Computed values

| Compound | Space group | Theory | Result |
|---|---|---|---|
| NbV$_{3}$Cr$_{4}$Al$_{4}$ | P4mm | r2SCAN | conventional cell volume (12 atoms) 171.8 Å³; volume per atom 14.32 Å³ |
| HgCdSe$_{2}$ | P$\bar{4}$m2 | r²SCAN+rVV10 | conventional cell volume 114.9 Å³; number of atoms in the cell 4 |
| CsNaCdO$_{2}$ | C2/c | SCAN+rVV10 | unit cell volume (Z = 4) 373.1 Å³; volume per atom 18.66 Å³ |
| In2GaAl2N5 | R3m | LDA | unit cell volume (hexagonal axes) 370.9 Å³; number of atoms in the cell 30 |